Computed values

Calculations on Ba2HfPdO6 in Fm-3m with PBEsol yield a unit-cell volume of 532.3 Å³, a number of formula units Z of 4 and a volume per atom of 13.31 Å³.
Calculations on Zr₂SnWS₆Se₂ in Cm, No. 8 with r²SCAN+rVV10 yield a unit-cell volume (Z = 2) of 547.0 Å³.
Calculations on Ge₂Pb₉C₅ in R3m, No. 160 with PET-OMAD-S (machine-learned potential) yield a unit-cell volume (hexagonal axes) of 1034 Å³ and a number of atoms in the cell of 48.
With r2SCAN, we obtain for Hf₃PN₆ in Cmc2₁, No. 36 a unit-cell volume of 452.4 Å³ and a number of atoms in the cell of 40.